PET-MAD-S 1.6 (machine-learned potential) predicts that AlPtTi in P6₃/mmc, no. 194 has a cell volume of 91.29 Å³, a number of atoms in the cell of 6 and a volume per atom of 15.21 Å³. r2SCAN predicts that Au₃Mn in P4/mmm, no. 123 has a cell volume (4 atoms) of 68.44 Å³. HSEsol gives olivine-type Mg₂SiSe₄ a cell volume (28 atoms) of 640.4 Å³. rigid-ion Morse (force field) gives SnGeO₄ in Cmmm, no. 65 a cell volume of 127.6 Å³, a number of formula units Z of 2 and a volume per atom of 10.64 Å³. r2SCAN gives HfCdN₂ in I4₁/amd, no. 141 a cell volume (Z = 4) of 203.0 Å³. r2SCAN+D4 gives GeTe in Pnma, no. 62 a cell volume of 229.6 Å³ and a number of atoms in the cell of 8. LDA predicts that PdCs₂H₆ in Fm3̄m, no. 225 has a cell volume of 656.9 Å³, a number of atoms in the cell of 36 and a volume per atom of 18.25 Å³. r2SCAN gives W₅Ta₅TiB₂ in Amm2, no. 38 a cell volume (Z = 2) of 387.7 Å³. r2SCAN predicts that Ti₃Hf₂CN₄ in I4mm, no. 107 has a cell volume (Z = 2) of 211.6 Å³. SevenNet-0 (machine-learned potential) gives low cristobalite (SiO₂) a cell volume (Z = 4) of 184.3 Å³. r2SCAN predicts that SnSrSe₂ in P4/mmm, no. 123 has a cell volume of 116.6 Å³ and a number of formula units Z of 1. PBEsol gives Fe₂AsI in P6̄m2, no. 187 a cell volume (4 atoms) of 70.42 Å³. PBEsol predicts that K12Ti13Te26 in R-3 has a cell volume (hexagonal axes, Z = 3) of 4431 Å³. PBEsol gives GaIn₂ScO₆ in R3, no. 146 a cell volume (hexagonal axes) of 348.5 Å³ and a number of formula units Z of 3. PET-OMat-S (machine-learned potential) predicts that BaTeSe₂ in C2/c, no. 15 has a cell volume (Z = 4) of 550.4 Å³. r2SCAN predicts that FeNbP in Pnma, no. 62 has a cell volume (Z = 4) of 150.8 Å³.